Simulation summary

Ca6Mg2In in P-3m1; r²SCAN; CIELAB lightness: 85; CIE 1976 a* coordinate: -1; color parameter b*: 10; C*: 10
Ca3Au2As in P-3m1; r²SCAN; CIELAB lightness: 78; CIE 1976 a* coordinate: -2; color parameter b*: 1; C*: 2
Ca1 Cu4 Y1 in Immm; r²SCAN; CIELAB lightness: 81; CIE 1976 a* coordinate: 9; color parameter b*: 8; C*: 12
Ba2 N5 W2 in C2/m; r²SCAN; CIELAB lightness: 58; CIE 1976 a* coordinate: 2; color parameter b*: -1; C*: 3